Simulation summary

AgCrO4 (space group P-1, triclinic) was studied in r2SCAN+U (remark: without scattering by spins), where its κL along a at 300 K (BTE, r2SCAN+U) equals 2.06 W/(m·K), its b-axis lattice thermal conductivity κl at T = 300 K from Boltzmann transport theory at the r²SCAN+U level equals 2.00 W/(m·K), its c-axis lattice thermal conductivity at 300 K from the Boltzmann transport equation with r2SCAN+U equals 1.93 W/(m·K), its largest principal value of the r2SCAN+U BTE lattice thermal conductivity tensor at 300 K equals 3.61 W/(m·K) and its r2SCAN+U BTE mean phonon thermal conductivity at 300 K neglecting phonon-isotope scattering equals 2.41 W/(m·K).

SrCu2O3 (space group Cmmm, orthorhombic) was studied in r2SCAN+U (remark: without scattering by spins), where its κL along a at 300 K (BTE, r2SCAN+U) equals 12.71 W/(m·K), its b-axis lattice thermal conductivity κl at T = 300 K from Boltzmann transport theory at the r²SCAN+U level equals 8.59 W/(m·K), its c-axis lattice thermal conductivity at 300 K from the Boltzmann transport equation with r2SCAN+U equals 4.62 W/(m·K), its largest principal value of the r2SCAN+U BTE lattice thermal conductivity tensor at 300 K equals 12.71 W/(m·K) and its r2SCAN+U BTE mean phonon thermal conductivity at 300 K neglecting phonon-isotope scattering equals 8.70 W/(m·K).